Simulation summary

Formula  Symmetry  System  Theory  Result
Zr4TiNi  P4/mcc  -  r²SCAN  4d-projected local density of states at the Fermi level per eV per zirconium atom 1.39; 3d-projected local density of states at the Fermi level per eV per titanium atom 1.17; 3d-projected local density of states at the Fermi level per eV per nickel atom 0.69
orthorhombic Cs₂Sb  Pnma  r2SCAN+rVV10 optimized structure  r2SCAN0  calculated band gap 1.65 eV
PdSi  P4/nmm  -  r²SCAN  Pd 4d PDOS per atom integrated over occupied states 9.2; E_F-referenced center of mass of the occupied Pd 4d partial DOS -4.73 eV; Si 3p PDOS per atom integrated over occupied states 2.7; E_F-referenced center of mass of the occupied Si 3p partial DOS -4.88 eV
HfRuIr6  P4/mmm  -  r²SCAN  electric field gradient V_zz at Hf -0.66 ×10²¹ V/m²; (V_xx − V_yy)/V_zz at the Hf site 0.00; Hf NQCC (absolute value) 53.5 MHz; highest pure quadrupole resonance frequency of hafnium 11.5 MHz; electric field gradient V_zz at Ru 2.06 ×10²¹ V/m²; (V_xx − V_yy)/V_zz at the Ru site 0.00